Q: What does DFT-r2SCAN give for tetragonal LaMnSb2 (P4/nmm, No. 129)?
A: The enthalpy of formation is -0.85 eV atom⁻¹.

Q: What does SevenNet-l3i5+D3(BJ) (machine-learned potential) give for rhombohedral Y2SSe2 (R3m, No. 160)?
A: The enthalpy of formation is -1.93 eV atom⁻¹.

Task: estimate the DFT-HSE06 result for orthorhombic Cs2Pd3S4 (Fmmm, No. 69).
Answer: enthalpy of formation -0.92 eV atom⁻¹

Task: estimate the DFT-r2SCAN result for Mo6GeSi (Pm-3).
Answer: enthalpy of formation -0.24 eV atom⁻¹

Task: estimate the r2SCAN+U result for monoclinic CsK2CeBr6 (P21/c, No. 14).
Answer: enthalpy of formation -2.11 eV atom⁻¹

Task: estimate the WC result for tetragonal Li2MgGeSe4 (I-4, No. 82).
Answer: enthalpy of formation -0.89 eV atom⁻¹

Q: What does r2SCAN+rVV10 give for monoclinic RbK2PuBr6 (P21/c, No. 14)?
A: The enthalpy of formation is -1.97 eV atom⁻¹.

Q: What does DFT-r2SCAN give for CoMn2N3 (P-3m1)?
A: The enthalpy of formation is -0.30 eV atom⁻¹.

Q: What does PET-OMAD-S (machine-learned potential) give for orthorhombic Nb5Ru (Cmmm, No. 65)?
A: The enthalpy of formation is -0.13 eV atom⁻¹.

Task: estimate the DFT-HSE06 result for cubic GaVO4 (F-43m, No. 216).
Answer: enthalpy of formation -2.23 eV atom⁻¹

Task: estimate the r2SCAN+rVV10 result for monoclinic Sr3SbAs (P21/c, No. 14).
Answer: enthalpy of formation -1.27 eV atom⁻¹

Q: What does r2SCAN+rVV10 give for a random solid solution of Pb0.5La0.5S (Fm-3m, No. 225)?
A: The enthalpy of formation is -1.51 eV atom⁻¹.

Task: estimate the DFT-PBEsol result for orthorhombic BSc3N4 (Imm2, No. 44).
Answer: enthalpy of formation -1.33 eV atom⁻¹

Task: estimate the DFT-r2SCAN result for orthorhombic BaCu6Si2 (Cmcm, No. 63).
Answer: enthalpy of formation -0.13 eV atom⁻¹

Task: estimate the DFT-r2SCAN result for tetragonal Y2Pt3CuGa4 (P-4m2, No. 115).
Answer: enthalpy of formation -0.91 eV atom⁻¹

Q: What does DFT-r2SCAN give for tetragonal Ca2Cu4GeP3 (P-4m2, No. 115)?
A: The enthalpy of formation is -0.60 eV atom⁻¹.

Task: estimate the DFT-r2SCAN result for a random solid solution of Y5Ge1.5In1.5 (P63/mcm, No. 193).
Answer: enthalpy of formation -0.72 eV atom⁻¹

Q: What does r2SCAN+rVV10 give for hexagonal Bi2Ta3Se6 (P63/mcm, No. 193)?
A: The enthalpy of formation is -0.74 eV atom⁻¹.

Q: What does MACE-MPA-0+D3(BJ) (machine-learned potential) give for monoclinic ScIn3Se4Te2 (Cm, No. 8)?
A: The enthalpy of formation is -0.69 eV atom⁻¹.

Task: estimate the DFT-PBEsol result for CoNi4Ir7 (Cmmm).
Answer: enthalpy of formation 0.03 eV atom⁻¹

Q: What does r2SCAN+U give for hexagonal Sr5Mn3O12F (P63/m, No. 176)?
A: The enthalpy of formation is -2.59 eV atom⁻¹.

Task: estimate the DFT-r2SCAN result for ScCuV2O7 (C2).
Answer: enthalpy of formation -2.60 eV atom⁻¹

Q: What does r2SCAN+rVV10 give for monoclinic C6H6Br2O3 (C2/c, No. 15)?
A: The enthalpy of formation is -0.39 eV atom⁻¹.

Task: estimate the DFT (LDA) result for trigonal In5AlN6 (P3m1, No. 156) (remark: doubtful: it includes the strain energy of another functional's geometry).
Answer: enthalpy of formation -0.40 eV atom⁻¹